Simulation summary

1. Fe₃CoPt₂ (C2/m): PBEsol mean Pt-site bond distance (CN = 12) 2.620 Å